Calculated properties

AuNbO6Sr2 (#225) was studied in MACE-MPA-0 (machine-learned potential), where its unit cell volume (Z = 4) equals 564.8 Å³ and its volume per atom equals 14.12 Å³.

F6Li2Nb (#162) was studied in PET-OMAD-S (machine-learned potential), where its unit cell volume (9 atoms) equals 96.93 Å³.

Within r2SCAN meta-GGA, NiPr2Zn (#11) is found to have a unit cell volume (8 atoms) of 194.5 Å³.

ReO2 (P42/mnm) was studied in r2SCAN meta-GGA, where its unit cell volume (Z = 2) equals 64.86 Å³.

Within HSE06 hybrid DFT, CrS4Sc2 (#12) is found to have a unit cell volume (Z = 2) of 284.4 Å³.

Ga4S2SeTe (#156) was studied in optB88-vdW, where its unit cell volume equals 202.7 Å³ and its number of formula units Z equals 1.

BaAlGe (P-6m2) was studied in r²SCAN+rVV10, where its unit cell volume (3 atoms) equals 84.33 Å³.

cubic Laves phase LaNi2 was studied in HSE06 hybrid DFT, where its unit cell volume equals 392.6 Å³, its number of formula units Z equals 8 and its volume per atom equals 16.36 Å³.

Within r2SCAN meta-GGA, AlAs2Ga2Sb (#119) is found to have a unit cell volume of 297.3 Å³, a number of formula units Z of 2 and a volume per atom of 24.77 Å³.

Within TM, Ag2AsF5O (#44) is found to have a unit cell volume of 300.0 Å³ and a number of atoms in the cell of 18.

Au2Ta (#65) was studied in BEEF-vdW, where its unit cell volume equals 106.8 Å³ and its number of atoms in the cell equals 6.

Within r²SCAN+rVV10, As6GdS36Sb17 (#6) is found to have a unit cell volume of 1432 Å³ and a number of formula units Z of 1.

Within r2SCAN meta-GGA, LaMgNi2 (P63/mmc) is found to have a unit cell volume of 156.3 Å³, a number of formula units Z of 2 and a volume per atom of 19.54 Å³.

Within r²SCAN+D4, Bi2O3 (#5) is found to have a unit cell volume of 168.2 Å³ and a number of formula units Z of 2.

OSb3Zr5 (#193) was studied in r2SCAN meta-GGA, where its unit cell volume equals 353.3 Å³, its number of atoms in the cell equals 18 and its volume per atom equals 19.63 Å³.

Within r2SCAN meta-GGA, CaTiN2 (I41/amd) is found to have a unit cell volume (Z = 4) of 186.9 Å³.

AlBSb2 (#31) was studied in PET-OMat-S (machine-learned potential), where its unit cell volume equals 190.5 Å³ and its number of atoms in the cell equals 8.

GeO4Th (#88) was studied in r2SCAN meta-GGA, where its unit cell volume equals 306.5 Å³ and its number of atoms in the cell equals 24.

Within r²SCAN+rVV10, C20H44Li2N4 (#2) is found to have a unit cell volume (Z = 1) of 532.0 Å³.

Within GFN1-xTB (tight binding), C5Ge3Pb2Si6 (#156) is found to have a unit cell volume of 267.2 Å³ and a number of atoms in the cell of 16.

Within r²SCAN+rVV10, CdI2-type Br2Fe is found to have a unit cell volume of 73.45 Å³, a number of atoms in the cell of 3 and a volume per atom of 24.48 Å³.

Within HSE06+D3, Kr (#225) is found to have a unit cell volume (4 atoms) of 223.6 Å³ and a volume per atom of 55.90 Å³.

Hf2Ti2N5 (Cmcm) was studied in r2SCAN meta-GGA, where its unit cell volume equals 388.8 Å³, its number of formula units Z equals 4 and its volume per atom equals 10.80 Å³.

Within r2SCAN meta-GGA, CrO6SrTi (#2) is found to have a unit cell volume of 503.3 Å³, a number of formula units Z of 4 and a volume per atom of 13.98 Å³.